Within a learned potential, silicon yttrium tantalum oxide glass (Y/(Si+Y+Ta) = 0.33, Ta/(Si+Y+Ta) = 0.1) is found to have a density ρ of 3.811 g/cc, a number density of 70.690 atoms/nm³ and a mean coordination of the cations of 4.990.
ZrGe in #62 (at 2 GPa) was studied in r²SCAN, where its theoretical band gap equals 0.00 eV. When ZrGe (Pnma) at ambient pressure is measured, the band gap is 0 eV (metallic, no gap).
Within r2SCAN+U, the (110) Cr8GaY7Te8O48 surface in #2 (remark: may be polar) is found to have a γ_surf of 1.31 J/m^2.
The Ca self-interstitial in wollastonite-type CaGeO3 (in the growth that favours it most) was studied in r2SCAN with HSE06 band edges (remark: further charges may be stable), where its formation energy ΔEf with the Fermi level at the center of the bandgap equals 1.00 eV.